Calculated properties

When a H interstitial defect (H_i) in BaNb2O6 (barium metaniobate) [No. 75] is calculated with derived from the study of a defect (r2SCAN, against HSE06's band edges), and from the study of self-trapping (r2SCAN, with the carrier's self-interaction removed), the energy cost of replacing a hole with a proton is -1.96 eV.